Computed values

We ran r²SCAN on PdBaO₂ (space group P4/mmm) and found that its optical absorption per unit volume of a small spherical particle in water between 400 and 700 nm is 7.9 μm²/μm³ and its optical absorption per unit volume of a small spherical particle in water between 700 and 1350 nm is 14 μm²/μm³.

We ran r²SCAN on ZnRh₂V (space group P4/mmm) and found that its optical absorption per unit volume of a small spherical particle in water between 400 and 700 nm is 9.5 μm²/μm³ and its optical absorption per unit volume of a small spherical particle in water between 700 and 1350 nm is 3.6 μm²/μm³.

When Bi₅Pt (space group Cm) is calculated with r2SCAN+rVV10, the optical absorption per unit volume of a small spherical particle in water between 400 and 700 nm is 11 μm²/μm³ and the optical absorption per unit volume of a small spherical particle in water between 700 and 1350 nm is 3.0 μm²/μm³.

We ran r²SCAN on Y2Ni4RhSi3 (space group P-4m2) and found that its optical absorption per unit volume of a small spherical particle in water between 400 and 700 nm is 22 μm²/μm³ and its optical absorption per unit volume of a small spherical particle in water between 700 and 1350 nm is 6.0 μm²/μm³.

We ran r²SCAN on NbRuO₄ (space group I4₁md) and found that its optical absorption per unit volume of a small spherical particle in water between 400 and 700 nm is 8.1 μm²/μm³ and its optical absorption per unit volume of a small spherical particle in water between 700 and 1350 nm is 5.4 μm²/μm³.

We ran r²SCAN on La2HgGe2 (space group P4/mbm) and found that its optical absorption per unit volume of a small spherical particle in water between 400 and 700 nm is 15 μm²/μm³ and its optical absorption per unit volume of a small spherical particle in water between 700 and 1350 nm is 4.4 μm²/μm³.

When Ga₃Au₄PdBa₂ (space group P4̄m2) is calculated with r²SCAN, the optical absorption per unit volume of a small spherical particle in water between 400 and 700 nm is 25 μm²/μm³ and the optical absorption per unit volume of a small spherical particle in water between 700 and 1350 nm is 5.7 μm²/μm³.

When Co₄Ba₃Si₁₆ (space group I4/mmm) is calculated with r²SCAN, the optical absorption per unit volume of a small spherical particle in water between 400 and 700 nm is 13 μm²/μm³ and the optical absorption per unit volume of a small spherical particle in water between 700 and 1350 nm is 5.6 μm²/μm³.

When Y5CuAl4 (space group P4/mmm) is calculated with r²SCAN, the optical absorption per unit volume of a small spherical particle in water between 400 and 700 nm is 14 μm²/μm³ and the optical absorption per unit volume of a small spherical particle in water between 700 and 1350 nm is 3.9 μm²/μm³.

When BaBiP (space group Cmcm) is calculated with r2SCAN+rVV10, the optical absorption per unit volume of a small spherical particle in water between 400 and 700 nm is 31 μm²/μm³ and the optical absorption per unit volume of a small spherical particle in water between 700 and 1350 nm is 1.6 μm²/μm³.

When La6Mg23Se (space group Fm-3m) is calculated with r²SCAN, the optical absorption per unit volume of a small spherical particle in water between 400 and 700 nm is 19 μm²/μm³ and the optical absorption per unit volume of a small spherical particle in water between 700 and 1350 nm is 3.7 μm²/μm³.

When Al₅PdRh₄ (space group P4/mmm) is calculated with r²SCAN, the optical absorption per unit volume of a small spherical particle in water between 400 and 700 nm is 23 μm²/μm³ and the optical absorption per unit volume of a small spherical particle in water between 700 and 1350 nm is 6.5 μm²/μm³.

When BeIr₂Ti (space group Fm3̄m) is calculated with r²SCAN, the optical absorption per unit volume of a small spherical particle in water between 400 and 700 nm is 8.7 μm²/μm³ and the optical absorption per unit volume of a small spherical particle in water between 700 and 1350 nm is 1.7 μm²/μm³.

When Ca2PtAu3Sn4 (space group P-4m2) is calculated with r²SCAN, the optical absorption per unit volume of a small spherical particle in water between 400 and 700 nm is 22 μm²/μm³ and the optical absorption per unit volume of a small spherical particle in water between 700 and 1350 nm is 6.0 μm²/μm³.

When AlCu₅Si₂ (space group Pbam) is calculated with r²SCAN, the optical absorption per unit volume of a small spherical particle in water between 400 and 700 nm is 19 μm²/μm³ and the optical absorption per unit volume of a small spherical particle in water between 700 and 1350 nm is 2.6 μm²/μm³.

When GaInAg₄Li₂ (space group P4/mmm) is calculated with r²SCAN, the optical absorption per unit volume of a small spherical particle in water between 400 and 700 nm is 33 μm²/μm³ and the optical absorption per unit volume of a small spherical particle in water between 700 and 1350 nm is 1.1 μm²/μm³.

When Sc5IrAu4 (space group P4/mmm) is calculated with r²SCAN, the optical absorption per unit volume of a small spherical particle in water between 400 and 700 nm is 26 μm²/μm³ and the optical absorption per unit volume of a small spherical particle in water between 700 and 1350 nm is 7.8 μm²/μm³.